Calculated properties

The oxygen self-interstitial in Hf$_{3}$Ba$_{2}$O$_{8}$ (No. 12) was studied in r2SCAN with HSE06 band edges (remark: further charges may be stable), where its transition level above valence band (0/-1) equals 2.41 eV, its transition level below conduction band (0/-1) equals 3.29 eV, its transition level above valence band (-1/-2) equals 3.10 eV and its transition level below conduction band (-1/-2) equals 2.60 eV.